Calculated properties

Crystal & Space group & Theory & Remark & Result \\
\hline
Ge2P2Se6 & #7 & r2SCAN+rVV10 & - & layer thickness between outermost nuclei 8.44 Å; layer spacing in the crystal 7.70 Å; shortest contact between layers 3.29 Å \\
BaCoGa & P21/m & r2SCAN+rVV10 & - & layer thickness between outermost nuclei 5.16 Å; layer spacing in the crystal 9.27 Å; shortest contact between layers 4.96 Å \\
Cs3OF & P21/m & r2SCAN+rVV10 & The free layer's ionisation energy lies outside the usual range, so it may be wrong & layer thickness between outermost nuclei 6.42 Å; layer spacing in the crystal 9.25 Å; shortest contact between layers 3.91 Å \\
BiSbTe3 & #160 & r2SCAN+rVV10 & - & layer thickness between outermost nuclei 7.47 Å; layer strain when freed -0.5 %; layer spacing in the crystal 10.42 Å; shortest contact between layers 3.90 Å \\
NiCrSe4 & P2/m & r2SCAN+rVV10 & - & layer thickness between outermost nuclei 2.92 Å; layer spacing in the crystal 5.29 Å; shortest contact between layers 3.30 Å \\
TaSe3 & Pmmn & r2SCAN+rVV10 & - & layer thickness between outermost nuclei 3.99 Å; layer spacing in the crystal 6.64 Å; shortest contact between layers 3.65 Å \\